We ran r2SCAN+rVV10 on In4I3Cl2 in #12 and found that its energy above hull (E_hull) is 83 meV/atom, its cohesive energy E_c is 2.66 eV/atom, its density of states at the Fermi level is 0.34 per eV per atom, its band-structure Sommerfeld coefficient γ_band is 7.20 mJ/(mol K²), its ρ is 4.99 g/cc and its ΔH_f (incl. SOC) is -0.694 eV/atom.